Calculated properties

- Hf2Sb3Te (Cm): r2SCAN+rVV10, from the optical spectrum ωp,intra 3.01 eV
- RbBa3O2 (Cmcm): r2SCAN, from the optical spectrum ωp,intra 2.09 eV
- Hf4ZrN6 (Cmcm): r2SCAN, from the optical spectrum ωp,intra 3.54 eV
- La2NiP2 (P63/mmc): r2SCAN, from the optical spectrum ωp,intra 1.86 eV
- Sc7Ti2TaN10 (P2/m): r2SCAN, from the optical spectrum ωp,intra 4.71 eV
- Pd3Ge (I4/mcm): r2SCAN+rVV10, from the optical spectrum ωp,intra 2.33 eV
- KMo3Se3 (P63/m): r2SCAN, from the optical spectrum ωp,intra 1.74 eV